Compound  Space group  Case  Functional  Remark  Result
MgAs4  No. 92  mobile electrons  HSE06 + SOC  -  largest ratio of power factor to scattering time at 300 K 8.3 ×10¹⁰ W/(m K² s); largest ratio of power factor to scattering time at 600 K 21 ×10¹⁰ W/(m K² s); largest ratio of power factor to scattering time at 900 K 41 ×10¹⁰ W/(m K² s)
Ba8Pd2Cu  No. 12  -  r²SCAN+rVV10  -  saturation magnetization 0.009 T; spin polarization P at the Fermi energy -8 %
Na3AgAu2Se3  P21/m  -  r²SCANh  without LO-TO splitting  highest phonon wavenumber at q = 0 (without LO–TO splitting) 246 cm^-1
NbCoB2  No. 62  -  DFT (r2SCAN)  -  average cobalt spin moment with its induced spin polarisation included 1.17 μB